DFT results

W5MoAl2 (space group P-4m2) / PET-OMat-S (machine-learned potential) / unit-cell volume: 124.7 Å³ / number of formula units Z: 1
B1 scandium monoselenide / r2SCAN / unit-cell volume (8 atoms): 162.8 Å³ / volume per atom: 20.35 Å³
Ga₃SbAs₂ (space group I4̄m2, no. 119) / CHGNet 0.3.0 (machine-learned potential) / unit-cell volume: 308.3 Å³ / number of formula units Z: 2
MgZn₃S₄ (space group C2/m, no. 12) / HSE06 / unit-cell volume: 266.9 Å³ / number of formula units Z: 2
K₂Si₄O₉ (potassium tetrasilicate) (space group P1̄, no. 2) / HSE06 / unit-cell volume: 492.3 Å³ / number of atoms in the cell: 30 / volume per atom: 16.41 Å³
Li₇Mg (space group P6̄m2, no. 187) / r2SCAN (remark: doubtful: the k-mesh, or the interpolation on it, may be too coarse) / unit-cell volume (8 atoms): 166.1 Å³
Cd₄Se₃S (space group P4̄3m, no. 215) / Stillinger-Weber (force field) / unit-cell volume: 215.6 Å³ / number of formula units Z: 1
AlN (aluminium nitride) / PBEsol, at 300 K with vibrations, on the crystal relaxed again in that / unit-cell volume (Z = 2): 42.24 Å³ / volume per atom: 10.56 Å³
PdCo₅NiAgIn₄ (space group Pmm2, no. 25) / SevenNet-0 (machine-learned potential) / unit-cell volume (Z = 1): 202.7 Å³
Ti4MoTe4 (space group I4/m) / r2SCAN / unit-cell volume (18 atoms): 414.0 Å³
In₆N₄PAs (space group P3m1, no. 156) / PET-OMAD-S (machine-learned potential) / unit-cell volume (Z = 1): 225.3 Å³
CdBH₅ (space group C2/c, no. 15) / HSE06 / unit-cell volume: 293.4 Å³ / number of atoms in the cell: 28
HfMoB4 (space group P6/mmm) / r2SCAN / unit-cell volume (Z = 1): 55.60 Å³
YOs₂SiC (space group Cmcm, no. 63) / r²SCAN+rVV10 / unit-cell volume: 301.2 Å³ / number of formula units Z: 4
Be₂₄B₄C₁₁ (space group Imm2, no. 44) / r²SCAN+rVV10 / unit-cell volume (Z = 2): 524.2 Å³
Ba₂MgSeO₆ (space group Fm3̄m, no. 225) / OFR2 / unit-cell volume: 499.9 Å³ / number of atoms in the cell: 40
Sn₃Ge₂Si₇ (space group P3m1, no. 156) / PBEsol / unit-cell volume (12 atoms): 285.7 Å³ / volume per atom: 23.81 Å³
Zr₂TiO₆ (space group P3̄1m, no. 162) / r2SCAN / unit-cell volume (9 atoms): 105.3 Å³
LaTiSbO₆ (space group P1̄, no. 2) / r2SCAN / unit-cell volume (Z = 4): 490.7 Å³
In₂AlP₃ (space group P3̄m1, no. 164) / PBEsol / unit-cell volume (Z = 2): 226.3 Å³
RhAsO4 (space group I41md) / r2SCAN / unit-cell volume (Z = 4): 239.8 Å³
Y2InHf2N5 (space group R-3m) / PBE / unit-cell volume (hexagonal axes): 433.6 Å³ / number of atoms in the cell: 30
AgCuAlGaSe₂Te₂ (space group C2, no. 5) / PBEsol / unit-cell volume (16 atoms): 408.4 Å³ / volume per atom: 25.52 Å³
TiW2NbC4 (space group Pmm2) / optPBE-vdW / unit-cell volume: 85.54 Å³ / number of atoms in the cell: 8
RaTlBi (space group P3m1, no. 156) / r²SCAN+rVV10 / unit-cell volume (Z = 1): 119.4 Å³
RbNaH2 (space group R-3m) / r²SCAN+rVV10 / unit-cell volume (hexagonal axes): 233.0 Å³ / number of atoms in the cell: 12
BeZn₃S₂Te₂ (space group Amm2, no. 38) / PBEsol / unit-cell volume: 350.6 Å³ / number of atoms in the cell: 16 / volume per atom: 21.91 Å³
SbAsTa₂O₈ (space group P1, no. 1) / LDA / unit-cell volume (12 atoms): 148.4 Å³
RbKCaH4 (space group I4mm) / PET-MAD-S 1.6 (machine-learned potential) / unit-cell volume (14 atoms): 285.9 Å³ / volume per atom: 20.42 Å³
Ca₂FeNbO₆ (space group P2₁/c, no. 14) / r2SCAN / unit-cell volume (Z = 2): 233.4 Å³
Pb₂YSbO₆ (space group Fm3̄m, no. 225) / r2SCAN / unit-cell volume: 578.8 Å³ / number of formula units Z: 4
CaNiAl4Ge2 (space group R-3m) / r2SCAN / unit-cell volume (hexagonal axes, Z = 3): 453.4 Å³